With r²SCAN + SOC, we obtain for LaMg3Ni8 (space group R3m) a spin magnetisation of 0.11 T.
Calculations on CuScGeS4 (space group I-4) with r²SCAN yield a volume of 22.7 Å³ per atom.
With r²SCAN, we obtain for a nearest-neighbor Cd_Ga–V_N pair in hexagonal GaN a lowest energy found relative to the nearest pair (charge +2, 3.23 Å apart) of 0.75 eV, a lowest energy found relative to the nearest pair (charge +2, 3.73 Å apart) of 1.08 eV, a lowest energy found relative to the nearest pair (charge +2, 3.74 Å apart) of 1.14 eV and a lowest energy found relative to the nearest pair (charge +2, 4.54 Å apart) of 1.05 eV.
Calculations on the copper gold fluoride CuAuF5 (space group C2/c) with DSH yield a calculated widest gap near the Fermi level of 5.521 eV, a calculated gap between filled and empty levels of 5.521 eV and a largest spin moment on one atom of 0.909 μB.
With r²SCAN, we obtain for the barium lanthanum boride BaLaB12 (space group P4/mmm) an interband ε2 (3 eV) of 5.4 and an interband ε2 (5 eV) of 8.3.
Calculations on Y2RuF2 (space group I4/mmm) with r²SCAN yield a reflectance (450 nm) of 33 %, a reflectance (550 nm) of 49 %, a reflectance (633 nm) of 46 % and a reflectance (650 nm) of 47 %.
With r²SCAN+rVV10, we obtain for Ba2SrNpS6 (space group P21/c) a field gradient Vzz (Ba) of -5.10 ×10²¹ V/m², a field gradient's asymmetry (Ba) of 0.31, a quadrupole coupling size (Ba) of 29.1 MHz, a highest NQR line (Ba) of 14.8 MHz, a field gradient Vzz (Sr) of 1.26 ×10²¹ V/m² and a field gradient's asymmetry (Sr) of 0.63.
Calculations on CuPd2In (space group Fm-3m) (on the lattice of HfPd2In) with GGA-PBEsol yield a lowest optical phonon at the zone centre (negative if imaginary) of 73.64 cm⁻¹.
With r²SCAN+rVV10, we obtain for Pmn2_1 TaIrTe4 (001)/P6_3cm GdInO3 (11-20) a shortest distance across of 2.97 Å and an interface dipole of -0.389 eV.
With r²SCAN+U, we obtain for the barium iron aluminum fluoride Ba2Fe2AlF11 (space group P3_2) a mean electron effective mass of 30.00 electron masses.
Calculations on La2NiSiN (space group P2_1/m) with r²SCAN yield an interband ε2 (3 eV) of 9.1 and an interband ε2 (5 eV) of 7.5.
With r²SCAN+rVV10, we obtain for non-crystalline S-Ge-Te (27 at.% Ge and 23 at.% Te, balance S) (remark: a learned potential made the glass; its conductivities tend to be high) a Cahill-Pohl minimum thermal conductivity at 300 K of 0.28 W/(m K), a Cahill-Pohl minimum thermal conductivity at high temperature of 0.28 W/(m K), a longitudinal speed of sound of 2.36 km/s and a transverse speed of sound of 1.32 km/s.
With r²SCAN, we obtain for the lutetium scandium oxide LuScO3 (space group P6_3cm) a density of 6.86 g/cm³, an energy above competing phases of 40 meV/atom and a cohesive energy of 7.16 eV/atom.
With r²SCAN, we obtain for KCu4(PO4)3 (space group P-1) a net magnetic moment of 0.00 μB per atom.
With WC, we obtain for the lead mercury sulfide PbHgS2 (space group Amm2) a density of states within about 0.2 eV of the Fermi level of 0.421 states/eV per atom and a mean Fermi velocity of 3.603 10⁵ m/s.
With N12, we obtain for ordered Mg0.75Zn0.25O (space group Pm-3m) ((001) biaxial strain, ε = +1%) a volume of 9.3 Å³ per atom.
Calculations on CdAs (space group Pbca) with r²SCAN yield a distance to the next valence band of 0.00 eV.
Calculations on the Pt-Ag-Au compound PtAgAu14 (space group Amm2) with r²SCAN yield a states at Fermi level with spin-orbit coupling of 0.39 per eV per atom.
With r²SCAN, we obtain for the lanthanum rhodium iridium phosphide La2Rh3IrP4 (space group P-4m2) a field gradient Vzz (La) of -1.45 ×10²¹ V/m², a field gradient's asymmetry (La) of 0.87, a quadrupole coupling size (La) of 7.23 MHz and a highest NQR line (La) of 1.42 MHz.
With r²SCAN, we obtain for the Sc-Mg-Au-Cd compound Sc2Mg2AuCd3 (space group P-4m2) a width of hyperbolic range of 0.00 eV and a mean interband ε2 from 800 to 2500 nm of 34.
With r²SCAN, we obtain for the (001) surface of CaAl4O7 (space group C2/c) (ending in 2 O over O, from the bulk band edges) a surface ionization energy of 8.00 eV.
Calculations on the Nb-Mn-Fe-Ga compound NbMnFeGa (space group P-43m) (in the unit cell of VMnFeGa) with r²SCAN (remark: doubtful: the cells may be in different spin or electronic states, so their differences needn't come from the stated change) yield a net magnetic moment of 0.75 μB per atom.
Calculations on n-type carriers in zinc tin fluoride ZnSnF4 (space group P-1) with r²SCAN + SOC yield a highest power factor over relaxation time (300 K) of 3.7 ×10¹⁰ W/(m K² s), a highest power factor over relaxation time (600 K) of 13 ×10¹⁰ W/(m K² s) and a highest power factor over relaxation time (900 K) of 26 ×10¹⁰ W/(m K² s).
With r²SCAN+rVV10, we obtain for I41/a NbO2(100) on Imma MgB7(011) a work of separation of 2.30 J/m², a shortest distance across of 1.41 Å and an interface dipole of -0.694 eV.